DFT results

| formula | space group | case | functional | remark | lowest q = 0 optical phonon frequency ν_opt (minus sign if imaginary) [cm-1] |
|---|---|---|---|---|---|
| CdZnGeSe4 | I-4 | +1.2% uniaxial strain along [100] | GGA-PBEsol | - | 61.83 |
| B2PAs | Pmc21 | - | HSE | - | 146.4 |
| PdGa3 | #63 | - | GGA-PBEsol | doubtful: it relaxed to a cell whose proportions differ from the given one's by over 8% | 42.70 |
| In3Al2AsSb4 | R3m | -1% biaxial strain in the (10-10) plane | GGA-PBEsol | - | 25.93 |